First-principles data

Q: What does r²SCAN+rVV10 give for NiFeTe2 in P-4m2?
A: The ρλ along the worst axis is 53.3 ×10⁻¹⁶ Ω m².

Q: What does r²SCAN+U give for CuBaB2O5 in C2, No. 5?
A: The shear modulus is 26 GPa and the modulus of elasticity in tension is 70 GPa.

Q: What does r²SCAN+rVV10 give for La6SbAs2Se3 in C2/m?
A: The ρλ along the worst axis is 26.5 ×10⁻¹⁶ Ω m².

Q: What does r²SCAN+rVV10 give for AlLaCaGeTe2 in R-3m, No. 166?
A: The E_f is -1.19 eV atom⁻¹.

Q: What does HSE06 hybrid DFT give for FeSrN2 in Cmce, No. 64?
A: The calculated band gap is 0.00 eV.

Task: estimate the r2SCAN meta-GGA result for Zn5Pd6Sc in Cmmm, No. 65.
Answer: Sc 3d electron count per atom (filled states) 1.9, Sc 3d-band center vs. E_F (occupied states) -3.03 eV, Pd 4d electron count per atom (filled states) 9.5, Pd 4d-band center vs. E_F (occupied states) -3.48 eV, Zn 3d electron count per atom (filled states) 10 and Zn 3d-band center vs. E_F (occupied states) -7.53 eV

Q: What does r2SCAN meta-GGA give for K2C3O5N4 in P21/c?
A: The electron density-of-states effective mass is 9.4 m₀, the N_C (300 K) is 7.2e+20 cm⁻³, the energy distance from the lowest conduction band to the next is 0.00 eV, the hole effective mass is 4.2 m₀, the hole DOS effective mass is 7.3 m₀ and the VB effective density of states at 300 K is 4.9e+20 cm⁻³.

Q: What does r²SCAN with HSE06 band edges give for Sn on Ga's site in Ga2O3 in Pbcn?
A: The (+/0) donor level above the valence band is 4.28 eV and the (+/0) donor level below the conduction band is 0.01 eV.
When Ga2O3 (β, C2/m) is measured, the defect level below the conduction band is 10 meV (for Sn, donor, activation energy).

Task: estimate the r²SCAN+U result for Cu3SmPb2Sr2O8 in P4/mmm, No. 123.
Answer: Cu 3d electron count per atom (filled states) 9.3, occupied Cu 3d band center relative to the valence band maximum -3.57 eV, O 2p electron count per atom (filled states) 5.1 and occupied O 2p band center relative to the valence band maximum -2.83 eV

Q: What does r2SCAN meta-GGA give for Ga2MgSr2 in C2/m, No. 12?
A: The shear modulus is 16.5 GPa, the modulus of elasticity in tension is 42.4 GPa, the Poisson's coefficient ν is 0.28, the density is 3.92 g/cm3, the modulus of hydrostatic compression is 30.8 GPa and the universal anisotropic index is 3.2.

Q: What does DFT (PBEsol) give for Co5CuP in P4/mmm?
A: The V/N is 10.9 A^3/atom.

Task: estimate the HSE06 + spin-orbit coupling result for holes in LaVO4 in P4/nbm.
Answer: 600 K Seebeck coefficient when doped to 1e+18 carriers per cubic centimeter 839 μV/K, 600 K Seebeck coefficient when doped to 1e+19 carriers per cubic centimeter 640 μV/K, 600 K Seebeck coefficient when doped to 1e+20 carriers per cubic centimeter 442 μV/K and 600 K Seebeck coefficient when doped to 1e+21 carriers per cubic centimeter 246 μV/K